DFT results

DFT-HSE06 predicts that the (10-12) surface of CaMg2N2 in P-3m1 (ending in half a plane of Ca over Mg, from the bulk band edges) has a surface IP of 3.0 eV.
DFT-r2SCAN gives BiSbOTe<sub>2</sub> in No. 36 a conduction-band effective mass of 0.18 m0.
DFT-HSE06 predicts that the Ti<sub>In</sub>–C<sub>O</sub> pair in bixbyite In<sub>2</sub>O<sub>3</sub> has a binding energy E<sub>b</sub> (Fermi level at the conduction band minimum, positive = bound) of 0.62 eV and a binding energy E<sub>b</sub> (neutral pair from neutral constituents, positive = bound) of 0.62 eV.
EV93 gives KRbLaYTe<sub>4</sub> in No. 10 a mean high-frequency relative permittivity of 5.778 and a zero-frequency electronic refractive index (directional average) of 2.404.
r2SCAN+rVV10 predicts that K<sub>10</sub>O<sub>3</sub>Br<sub>4</sub> in No. 139 has a ⟨q<sub>Bader</sub>⟩(K) of 0.80 e, a ⟨q<sub>Bader</sub>⟩(O) of -1.52 e and a ⟨q<sub>Bader</sub>⟩(Br) of -0.85 e.
DFT-r2SCAN predicts that YMg<sub>2</sub>Ag in No. 63 has a ⟨q<sub>Bader</sub>⟩(Y) of 1.41 e, a ⟨q<sub>Bader</sub>⟩(Mg) of 0.96 e and a ⟨q<sub>Bader</sub>⟩(Ag) of -3.15 e.
DFT-r2SCAN gives LiSrAs in No. 129 (in the unit cell of LiSrP) a lowest ω<sub>opt</sub>(Γ) (< 0 if imaginary) of 98.02 cm-1.
r2SCAN and HSE06 gives SrCa3Cu2O6 in Cm a 46 component of the elastic stiffness tensor in Voigt notation of 14.4 GPa.
DFT-r2SCAN gives YRuPdGe<sub>2</sub> in No. 119 an Y-site V<sub>zz</sub> of -3.10 ×10²¹ V/m², a (V<sub>xx</sub> − V<sub>yy</sub>)/V<sub>zz</sub> at the Y site of 0.00, a Ru-site V<sub>zz</sub> of -3.85 ×10²¹ V/m², a (V<sub>xx</sub> − V<sub>yy</sub>)/V<sub>zz</sub> at the Ru site of 0.00, a Ru quadrupolar coupling constant C<sub>Q</sub> (absolute value) of 42.9 MHz and a frequency of the uppermost Ru NQR line of 12.9 MHz.
r2SCAN+U predicts that KCe2Br8 in P-1 has a magnetic polarization J of 0.034 T and a P(E<sub>F</sub>) of 100 %.
r2SCAN+rVV10 gives Pt<sub>3</sub>RhO<sub>5</sub> in No. 84 (remark: the magnetic order is undecided) a site magnetic moment (max.) of 0.79 Bohr magnetons, a magnetic polarization J of 0.00 T, a magnitude of the spin polarisation P at the Fermi energy of 0.00 % and an energy by which FM order is favored over the best competing order of -2 meV per magnetic atom.
r2SCAN+U gives YCrGeO<sub>5</sub> in No. 55 a one-dimensional r.m.s. amplitude of vibration of yttrium atoms at 0 K of 0.035 Å, a one-dimensional r.m.s. amplitude of vibration of chromium atoms at 0 K of 0.035 Å, a one-dimensional r.m.s. amplitude of vibration of germanium atoms at 0 K of 0.032 Å and a one-dimensional r.m.s. amplitude of vibration of oxygen atoms at 0 K of 0.053 Å.